Computed values

Calculations on orthorhombic AuAsSe (space group Pca2_1) with r²SCAN+rVV10 and r²SCAN yield a strongest infrared line wavenumber of 257 cm⁻¹, an absolute infrared intensity of the most intense band of 51.1 km/mol, a combined IR intensity of all vibrational modes of 207 km/mol and a max. polar LO freq. of 261 cm⁻¹. Calculations on monoclinic Cr2OSe (space group P2_1/m) with r2SCAN yield a V_zz at the O nucleus of 1.08 ×10²¹ V/m², an O quadrupolar asymmetry parameter η_Q of 0.52, a magnitude of e²qQ/h at the O site of 0.667 MHz, a highest O NQR frequency of 0.191 MHz, a V_zz at the Se nucleus of -5.52 ×10²¹ V/m² and a Se quadrupolar asymmetry parameter η_Q of 0.40. Calculations on orthorhombic AgTe5 (space group Cmcm) with HSE06 yield a calculated electronic band gap of 0.0 eV. With HSE06, we obtain for the (100) face of tetragonal sodium tetraiodoaluminate (NaAlI4) (space group I-4) (17.8 Å thick film) a surface IP of 7.2 eV. Calculations on orthorhombic CsNaTlAs (space group Imm2) with r²SCAN with spin–orbit coupling yield an energy separation of the spin-split valence bands of 23 meV and a SOC-induced conduction-band spin splitting of 36 meV. With r²SCAN+rVV10 with HSE06 band edges, we obtain for germanium monosulfide (100) deposited on antimony telluride (0001) a barrier height for holes going from GeS to Sb2Te3 of -0.323 eV and a barrier height for electrons going from Sb2Te3 to GeS of 1.15 eV. With r²SCAN+D3(BJ)-ATM, we obtain for C6H2B2F2Se4 (space group P-1) a ΔE_f of -0.4 eV per atom. With HSE06, we obtain for the (100) face of triclinic CuNbO3F (space group P-1) (terminated by F over CuNbO2, from the bulk band edges) a surface IP of 8.8 eV. With r²SCAN with HSE06 band edges, we obtain for a magnesium vacancy defect in monoclinic Ag2MgSiSe3S (space group Cm) (defect formation energy minimized over growth conditions) (remark: further charges may be stable) a formation energy (E_F = E_g/2) of 0.44 eV. With r²SCAN+rVV10, we obtain for rhombohedral Cs4LaCe3S8 (space group R-3m) a mean net atomic charge of Cs from Bader analysis of 0.79 e, a mean net atomic charge of La from Bader analysis of 1.92 e, a mean net atomic charge of Ce from Bader analysis of 1.89 e and a mean net atomic charge of S from Bader analysis of -1.34 e. Calculations on orthorhombic Bi3O4Br (space group Pnna) with r2SCAN yield a V_zz at the Br nucleus of 5.37 ×10²¹ V/m², a Br quadrupolar asymmetry parameter η_Q of 0.34, a magnitude of e²qQ/h at the Br site of 40.1 MHz and a highest Br NQR frequency of 20.4 MHz. With r²SCAN with spin–orbit coupling, we obtain for tetragonal Ba2AgCuS2F2 (space group P-4m2) an energy separation of the spin-split valence bands of 0.00 meV and a SOC-induced conduction-band spin splitting of 0.00 meV. Calculations on orthorhombic HfNbMo (space group Imma) with r2SCAN yield a Hf 5d projected DOS at the Fermi level (states/eV per Hf atom) of 1.15, a Nb 4d projected DOS at the Fermi level (states/eV per Nb atom) of 0.73 and a Mo 4d projected DOS at the Fermi level (states/eV per Mo atom) of 0.51. With r2SCAN, we obtain for a substitutional hafnium impurity at the lithium site in ferroelectric lithium tantalate (space group R3c) (1-in-8 replacement) a calculated widest band gap in the vicinity of the Fermi level of 3.723 eV and a calculated highest occupied to lowest unoccupied eigenvalue gap of 0.000 eV. Experimentally, undoped LiTaO3 (R3c) has a band gap of 4.7 eV. With r²SCAN+rVV10 with HSE06 band edges, we obtain for a substitutional magnesium impurity at the yttrium site in triclinic YPSe3S (space group P-1) (defect formation energy minimized over growth conditions) (remark: further charges may be stable) a formation energy (E_F = E_g/2) of 0.92 eV. With r²SCAN with HSE06 band edges, we obtain for a substitutional fluorine impurity at the oxygen site in trigonal SrGeTeO6 (space group P312) (defect formation energy minimized over growth conditions) a defect formation energy ΔH_D,q (q = +1, E_F = E_V) of -1.97 eV, a defect formation energy ΔH_D,q (q = 0, E_F = E_V) of 1.91 eV and a defect formation energy ΔH_D,q (q = -1, E_F = E_V) of 5.80 eV. Calculations on tetragonal TaCu2Al (space group P4mm) with HSE03 yield a calculated electronic band gap of 0.0 eV. With PBEsol, we obtain for hexagonal EuHg3 (space group P6_3/mmc) (remark: not the ground state) a ΔE_f of -0.5 eV per atom. Calculations on a substitutional oxygen impurity at the nitrogen site (site 3 of 4) in trigonal Ti2W5C3N4 (space group P3m1) (8.33% O-doped) with r2SCAN yield an a-axis lattice constant of 2.893 Å, a c-axis lattice parameter of 19.78 Å, an average distance from the dopant site to its 6 nearest neighbors of 2.221 Å and a ΔV_atom/V_atom of 0.177 %. Calculations on Li5Rh3O8 (space group R-3m) with r2SCAN yield a magnetization M of 0.0 Bohr magnetons per atom. With AM05, we obtain for β-diniobium carbide (space group P-31m) (pressurized to 9 GPa) a DOS near E_F (about ±0.2 eV) of 0.436 states/eV per atom. Calculations on tetragonal Li3NiOF3 (space group P4/mmm) with r²SCAN+U yield a hole effective mass in the ab plane of 0.57 mₑ. With r2SCAN, we obtain for monoclinic Fe4Rh2Ir3 (space group C2/m) a mean Bader basin volume V_Bader of Fe of 9.8 Å^3, a mean Bader basin volume V_Bader of Rh of 14.8 Å^3 and a mean Bader basin volume V_Bader of Ir of 16.9 Å^3. With r²SCAN+rVV10, we obtain for a sheet of CdMn2Br6 (space group P-31m) (2 layers) a cleaving energy of 0.2 J/m2.